Computed values

We ran r²SCAN on ordered Na₀.₅Li₁.₅BF₅ in C2/m, #12 and found that its volume of the conventional unit cell is 340.4 Å³ and its number of atoms in the cell is 32.

When Ag1 Cs2 F6 Ga1 in Fm3̄m, #225 is calculated with GGA-PBE, the unit cell volume (40 atoms) is 726.2 Å³.

When C3 Ge1 Si6 in R3m, #160 is calculated with r²SCAN, the unit-cell volume (hexagonal axes) is 420.8 Å³ and the number of atoms in the cell is 30.

When C5 Ge1 Si6 in P3m1, #156 is calculated with rev-vdW-DF2, the volume of the unit cell is 146.9 Å³ and the number of formula units Z is 1.